{"formula": "C21H16ClNO", "sg": "P-1", "xc": "hybrid DFT (HSE06)", "calculated smallest direct gap [eV]": 3.27, "calculated E_g (with SOC) [eV]": 3.22}